First-principles data

As measured, TaP2 (NbAs2 type, C2/m) has a density of 8.41 g/cm³.
Task: estimate the GGA-PBEsol result for TaP$_2$ (tantalum diphosphide) in P6/mmm.
Answer: crystal density 9.412 g cm⁻³, mean distance to the closest neighbouring atom 2.527 Å, cell parameter a 4.145 Å, lattice parameter c 2.879 Å and mean bond length between the P site and its 3 nearest neighbours 2.393 Å

Task: estimate the r2SCAN meta-GGA result for Fe$_3$Ni$_{12}$Pt in P4/mmm.
Answer: magnetization 1.21 T and spin polarization P at the Fermi energy -60 %

Q: What does r2SCAN meta-GGA give for IrPd$_2$Zn$_3$Ga$_3$ in P-62m?
A: The PDOS(E$_F$) of iridium 5d orbitals per eV per atom of Ir is 0.39, the PDOS(E$_F$) of palladium 4d orbitals per eV per atom of Pd is 0.16, the PDOS(E$_F$) of zinc 3d orbitals per eV per atom of Zn is 0.009, the PDOS(E$_F$) of gallium 4s orbitals per eV per atom of Ga is 0.063 and the PDOS(E$_F$) of gallium 4p orbitals per eV per atom of Ga is 0.30.

Q: What does r2SCAN meta-GGA give for MgRh$_2$Cu in C2/m?
A: The zz component of the Mg electric-field-gradient tensor in its principal axis system is -1.60 ×10²¹ V/m², the asymmetry parameter η of the Mg EFG tensor is 0.36, the magnitude of the Mg quadrupole coupling constant is 7.68 MHz, the highest NQR transition frequency for Mg is 2.25 MHz, the zz component of the Rh electric-field-gradient tensor in its principal axis system is -5.19 ×10²¹ V/m² and the asymmetry parameter η of the Rh EFG tensor is 0.14.

Task: estimate the r2SCAN meta-GGA result for TiRh$_2$Ge$_2$ in I4/mmm.
Answer: average DOS within approximately ±0.2 eV of the Fermi level 0.547 states/eV per atom

Q: What does r2SCAN meta-GGA give for the Mn 2p core level of MnFeGe in P-3m1 (reference: ferromagnetic MnP, in space group 62)?
A: The binding energy below the Fermi energy is 638.73 eV, the chemical shift of the core level is 0.03 eV, the initial-state component of the XPS chemical shift is -0.22 eV and the BE shift due to core-hole screening is 0.25 eV.

Task: estimate the r2SCAN meta-GGA result for the indium–aluminum complex (In$_{Hf}$–Al$_{Hf}$) in monoclinic hafnium(IV) oxide in P2$_1$/c.
Answer: E$_b$ (Al$_{Hf}^{-1}$ + In$_{Hf}^{-1}$ ⇌ (Al$_{Hf}$-In$_{Hf}$)$^{-2}$, isolated defects minus complex) 0.02 eV

Q: What does r2SCAN meta-GGA give for Cs2HgPb in Cmcm?
A: The n(Pb 6p) per atom summed over filled states is 3.7 and the centroid of the occupied Pb 6p PDOS (E$_{VBM}$ = 0) is -1.03 eV.

Task: estimate the HSE06 hybrid DFT result for Al on Si's site in CdSiP2 in I-42d (remark: further charges may be stable).
Answer: (+1/-1) charge transition level above the VBM 0.16 eV and (+1/-1) charge transition level below the CBM 1.85 eV

Task: estimate the r2SCAN meta-GGA result for the (10-11) surface of Ba3SbN in P63/mmc (remark: may be polar).
Answer: surface energy σ 0.5 J/m2

Q: What does r²SCAN with spin–orbit coupling give for holes in MgSnO$_3$ (magnesium metastannate) in I4/mcm?
A: The maximum power factor per unit relaxation time (PF/τ) at 300 K is 58 ×10¹⁰ W/(m K² s), the maximum power factor per unit relaxation time (PF/τ) at 600 K is 70 ×10¹⁰ W/(m K² s) and the maximum power factor per unit relaxation time (PF/τ) at 900 K is 67 ×10¹⁰ W/(m K² s).

Task: estimate the r2SCAN meta-GGA result for KPO3NH3 in P21/c.
Answer: rms atomic displacement of potassium per Cartesian direction at 0 K 0.061 Å, rms atomic displacement of phosphorus per Cartesian direction at 0 K 0.048 Å, rms atomic displacement of oxygen per Cartesian direction at 0 K 0.068 Å, rms atomic displacement of nitrogen per Cartesian direction at 0 K 0.064 Å and rms atomic displacement of hydrogen per Cartesian direction at 0 K 0.126 Å

Q: What does r2SCAN meta-GGA give for TaRu$_5$ in P-62m?
A: The average QTAIM charge of Ta is 1.36 e and the average QTAIM charge of Ru is -0.27 e.

Q: What does r²SCAN shifted to the HSE06 gap give for ZnBeS$_2$ in R3m?
A: The absorption threshold for vertical transitions at α = 1 μm⁻¹ is 4.54 eV, the calculated absorption edge offset above E$_g$ is 0.65 eV, the absorption threshold for vertical transitions at α = 10 μm⁻¹ is 5.40 eV, the absorption coefficient at 589 nm from direct transitions is 0.00 per μm and the ideal solar cell efficiency η (thickness L = 0.5 μm, direct absorption) is 0.0 %.

Q: What does r2SCAN meta-GGA give for SrMg$_4$In$_4$ in P4$_2$/nmc?
A: The PDOS(E$_F$) of strontium 4d orbitals per eV per atom of Sr is 0.33, the PDOS(E$_F$) of indium 5s orbitals per eV per atom of In is 0.077 and the PDOS(E$_F$) of indium 5p orbitals per eV per atom of In is 0.48.

Task: estimate the r2SCAN meta-GGA result for VMn$_5$Ga$_2$ in I4/mmm.
Answer: colour parameter L* 78, CIE 1976 a* coordinate 1, b* 7 and C*$_{ab}$ 7

Q: What does HSE12 give for a sheet of In$_6$Ga$_2$TeSe$_7$ in Cm (2 layers) (remark: doubtful)?
A: The surface IP is 6.0 eV.

Q: What does HSE06 hybrid DFT give for In$_3$AlP$_2$As$_2$ in P3m1 (-3% uniaxial strain along [1-100])?
A: The V/N is 25 Å³/atom.

Q: What does r2SCAN meta-GGA give for WN$_2$ (tungsten dinitride) in Fd-3m (+3.6% biaxial strain in the (001) plane)?
A: The lowest ω$_{opt}$(Γ) (< 0 if imaginary) is 107.8 1/cm, the mean κ$_{lat}$ (T = 300 K) is 8.465 W/(m K), the lattice contribution to the thermal conductivity normal to the c axis at 300 K is 9.069 W/(m K), the phonon thermal conductivity along the c-axis at 300 K is 7.257 W/(m K) and the mean phonon thermal conductivity κ$_{ph}$ at 300 K, excluding phonon-isotope scattering is 8.487 W/(m K).

Q: What does r2SCAN meta-GGA give for SrMg$_3$(P$_2$O$_7$)$_2$ in P2$_1$/c?
A: The zz component of the Sr electric-field-gradient tensor in its principal axis system is -4.48 ×10²¹ V/m², the asymmetry parameter η of the Sr EFG tensor is 0.52, the magnitude of the Sr quadrupole coupling constant is 33.0 MHz and the highest NQR transition frequency for Sr is 5.39 MHz.

Q: What does r²SCAN+rVV10 shifted to the HSE06 gap give for K$_3$PrY$_2$Te$_6$ in C2/m?
A: The refractive index in the long-wavelength limit is 2.48, the ε$_∞$ is 6.16, the n at 589 nm is 2.78, the birefringence in the long-wavelength limit is 0.169, the Δn(589 nm) is 0.305 and the absorption threshold for vertical transitions at α = 1 μm⁻¹ is 2.80 eV.

Task: estimate the r²SCAN+U result for Sr2CoWO6 in C2/m, #12.
Answer: average QTAIM atomic volume of Sr 15.8 Å3, average QTAIM atomic volume of Co 8.8 Å3, average QTAIM atomic volume of W 8.3 Å3 and average QTAIM atomic volume of O 12.7 Å3

Task: estimate the r2SCAN meta-GGA result for La$_2$Sc$_3$Si$_4$ in Pnma.
Answer: nearest-neighbour spacing d(Si–Si) 2.52 Å, nearest-neighbour Sc–Si distance 2.76 Å and nearest-neighbour La–Si distance 3.06 Å

Q: What does HISS give for SrIn$_6$Ga$_2$ in P4/mmm?
A: The average DOS within approximately ±0.4 eV of the Fermi level is 0.367 states/eV per atom.